DFT results

K2MnSnCl6 (P-1) | r2SCAN+U+rVV10 | convex hull distance ΔE_hull: 40 meV/atom | mass per unit volume: 2.79 g/cm³ | formation energy with SOC: -1.719 eV per atom
CsCuZrS3 (Cmcm) | r²SCAN | convex hull distance ΔE_hull: 0.0 meV/atom | atomization energy per atom: 4.69 eV per atom | mass per unit volume: 4.40 g/cm³
LiCd2GaS4 (I-42m, no. 121) | r²SCAN | convex hull distance ΔE_hull: 6 meV/atom | atomization energy per atom: 3.29 eV per atom | mass per unit volume: 3.93 g/cm³
CoFeSe2 (P-4m2, no. 115) | r2SCAN+rVV10 | convex hull distance ΔE_hull: 36 meV/atom | atomization energy per atom: 4.15 eV per atom | mass per unit volume: 5.59 g/cm³
BaLaAsO (Pmc21, no. 26) | r2SCAN+rVV10 | convex hull distance ΔE_hull: 129 meV/atom | atomization energy per atom: 5.40 eV per atom | mass per unit volume: 5.16 g/cm³
AgAuS (P21/m, no. 11) | r2SCAN+rVV10 | convex hull distance ΔE_hull: 69 meV/atom | atomization energy per atom: 3.40 eV per atom | mass per unit volume: 8.52 g/cm³ | formation energy with SOC: -0.035 eV per atom; vs lab value: AgAuS (petrovskaite): density = 9.44 g/cm³ (X-ray density)
Y2Te4SO14 (P-1) | r²SCAN | convex hull distance ΔE_hull: 0.0 meV/atom | atomization energy per atom: 4.78 eV per atom | mass per unit volume: 5.17 g/cm³ | formation energy with SOC: -1.907 eV per atom
Cs4RbF5 (I4/m) | r²SCAN | convex hull distance ΔE_hull: 5 meV/atom | atomization energy per atom: 3.64 eV per atom | mass per unit volume: 4.51 g/cm³
Rb2MoO3(SeO3) (Pnma) | r²SCAN | convex hull distance ΔE_hull: 0.0 meV/atom | atomization energy per atom: 4.52 eV per atom | mass per unit volume: 4.20 g/cm³
KTlNiCl6 (P-31c, no. 163) | r2SCAN+U+rVV10 | convex hull distance ΔE_hull: 15 meV/atom | mass per unit volume: 3.48 g/cm³ | formation energy with SOC: -1.221 eV per atom
RbCuO (I4/mmm, no. 139) | r²SCAN | convex hull distance ΔE_hull: 0.0 meV/atom | atomization energy per atom: 3.55 eV per atom | mass per unit volume: 4.19 g/cm³
Na3AmI6 (C2) | r2SCAN+rVV10 | convex hull distance ΔE_hull: 19 meV/atom | atomization energy per atom: 2.88 eV per atom | mass per unit volume: 4.68 g/cm³ | formation energy with SOC: -1.403 eV per atom
Rb2SnTe2S (P-1, no. 2) | r2SCAN+rVV10 | convex hull distance ΔE_hull: 17 meV/atom | atomization energy per atom: 3.12 eV per atom | mass per unit volume: 4.01 g/cm³ | formation energy with SOC: -0.918 eV per atom
C11H16Cu3N6OS3 (P-1, no. 2) | r2SCAN+rVV10 | convex hull distance ΔE_hull: 258 meV/atom | atomization energy per atom: 4.43 eV per atom | mass per unit volume: 2.02 g/cm³
LiNiAmF6 (P-31c, no. 163) | r2SCAN+U | convex hull distance ΔE_hull: 58 meV/atom | mass per unit volume: 6.07 g/cm³ | formation energy with SOC: -3.227 eV per atom
Bi6ZnO4(AsO4)4 (P1, no. 1) | r²SCAN | convex hull distance ΔE_hull: 0.0 meV/atom | atomization energy per atom: 4.12 eV per atom | mass per unit volume: 7.27 g/cm³ | formation energy with SOC: -1.335 eV per atom
Ca2GeO4 (P21/c, no. 14) | r²SCAN | convex hull distance ΔE_hull: 42 meV/atom | atomization energy per atom: 5.53 eV per atom | mass per unit volume: 3.94 g/cm³; vs lab value: Ca2GeO4 (α): density = 3.62 g/cm³
Ti3Sn7O20 (Cmmm, no. 65) | r²SCAN | convex hull distance ΔE_hull: 30 meV/atom | atomization energy per atom: 5.40 eV per atom | mass per unit volume: 6.18 g/cm³ | formation energy with SOC: -2.271 eV per atom
InVF3 (Pm-3m) | r2SCAN+U | convex hull distance ΔE_hull: 61 meV/atom | mass per unit volume: 5.04 g/cm³
BaMn2(PO4)2 (I41/acd) | r2SCAN+U | convex hull distance ΔE_hull: 0.0 meV/atom | mass per unit volume: 4.56 g/cm³
ZnMnAl4Se8 (P-4, no. 81) | r2SCAN+rVV10 | convex hull distance ΔE_hull: 1 meV/atom | atomization energy per atom: 3.96 eV per atom | mass per unit volume: 4.22 g/cm³
NaEuW2O8 (I-4, no. 82) | r²SCAN | convex hull distance ΔE_hull: 0.0 meV/atom | atomization energy per atom: 6.09 eV per atom | mass per unit volume: 7.15 g/cm³ | formation energy with SOC: -2.594 eV per atom
LiMgGa2Br5 (Cmc21) | r2SCAN+rVV10 | convex hull distance ΔE_hull: 101 meV/atom | atomization energy per atom: 3.03 eV per atom | mass per unit volume: 3.94 g/cm³
ordered Cs0.4Na0.6Br (C2/m, no. 12) | r2SCAN+rVV10 | convex hull distance ΔE_hull: 38 meV/atom | atomization energy per atom: 3.10 eV per atom | mass per unit volume: 3.58 g/cm³
Na3AuIn3O8 (C2/m, no. 12) | r²SCAN | convex hull distance ΔE_hull: 67 meV/atom | atomization energy per atom: 3.93 eV per atom | mass per unit volume: 6.22 g/cm³ | formation energy with SOC: -1.495 eV per atom
Ba2AgTaO6 (Fm-3m, no. 225) | r²SCAN | convex hull distance ΔE_hull: 59 meV/atom | atomization energy per atom: 5.65 eV per atom | mass per unit volume: 7.70 g/cm³ | formation energy with SOC: -2.454 eV per atom
Cs3PrAc2O6 (C2/m, no. 12) | r²SCAN (remark: 4f levels left out) | convex hull distance ΔE_hull: 5 meV/atom | mass per unit volume: 6.80 g/cm³ | formation energy with SOC: -2.709 eV per atom
Sc2W3O12 (P2/c, no. 13) | r²SCAN | convex hull distance ΔE_hull: 23 meV/atom | atomization energy per atom: 6.66 eV per atom | mass per unit volume: 6.75 g/cm³ | formation energy with SOC: -2.761 eV per atom; vs lab value: Sc2W3O12 (Pbcn): density = 4.49 g/cm³, formation enthalpy = -4657 kJ/mol
usovite-type Ba2CaCuCr2F14 | r2SCAN+U | convex hull distance ΔE_hull: 0.0 meV/atom | mass per unit volume: 4.60 g/cm³
BaZnOTe (Cmcm, no. 63) | r2SCAN+rVV10 | convex hull distance ΔE_hull: 72 meV/atom | atomization energy per atom: 4.13 eV per atom | mass per unit volume: 6.21 g/cm³ | formation energy with SOC: -1.814 eV per atom
Sr2PtTiO6 (P21/c, no. 14) | r²SCAN | convex hull distance ΔE_hull: 0.0 meV/atom | atomization energy per atom: 5.69 eV per atom | mass per unit volume: 7.06 g/cm³ | formation energy with SOC: -2.604 eV per atom
C6H14Cl2FeNO5 (P-1, no. 2) | r2SCAN+rVV10 | convex hull distance ΔE_hull: 121 meV/atom | atomization energy per atom: 4.29 eV per atom | mass per unit volume: 1.73 g/cm³